First-principles data

Zr4Nb4Ni (space group I4/mmm) by GGA-PBEsol → volume of the conventional unit cell (Z = 2) 333.8 Å³, volume per atom 18.55 Å³
Zr2Pt3Al (space group R-3m, no. 166) by r²SCAN → conventional cell volume (hexagonal axes, Z = 3) 307.2 Å³
Sr2HfZrO6 (space group P4/mmm, no. 123) by GGA-PBEsol → unit-cell volume 139.7 Å³, number of formula units Z 1, volume per atom 13.97 Å³
MgSeO4 (space group I-4, no. 82) by MS0 → volume of the conventional unit cell (12 atoms) 222.5 Å³
Tl4V2O7 (space group P-3m1) by r2SCAN+rVV10 → volume of the unit cell (Z = 1) 230.0 Å³
Nb2Mo2GeSi7 (space group P4mm) by PET-MAD-S 1.6 (machine-learned potential) → volume of the unit cell 168.8 Å³, number of formula units Z 1, volume per atom 14.07 Å³
InPO4·H2O (space group P-1, no. 2) by HSE06 → conventional cell volume (Z = 2) 188.8 Å³, volume per atom 10.49 Å³
CsBrI6 (space group R-3m) by LDA → unit cell volume (hexagonal axes) 1014 Å³, number of formula units Z 3, volume per atom 42.25 Å³
VGaO2 (space group R-3m, no. 166) by r2SCAN+rVV10 → volume of the conventional unit cell (hexagonal axes, Z = 3) 128.4 Å³
Lu2Zr2O7 pyrochlore by GGA-PBEsol → unit cell volume 1108 Å³, number of formula units Z 8, volume per atom 12.59 Å³
FeOCl (space group Pmmn, no. 59) by r2SCAN+U+rVV10 → unit-cell volume 98.46 Å³, number of atoms in the cell 6
Cu3In3SeS5 (space group P31m) by SOGGA → unit-cell volume 252.9 Å³, number of formula units Z 1
Ba8As5S (space group I-4, no. 82) by r2SCAN+rVV10 → volume of the conventional unit cell (28 atoms) 959.6 Å³
PtCu3Al3 (space group R3m, no. 160) by LDA → cell volume (hexagonal axes) 276.2 Å³, number of atoms in the cell 21
CaAg2S2 (space group I41/amd, no. 141) by HSE06 → unit-cell volume 440.3 Å³, number of formula units Z 4
GaAlAsSb (space group Pmc21, no. 26) by PET-OMat-S (machine-learned potential) → unit cell volume 214.6 Å³, number of formula units Z 2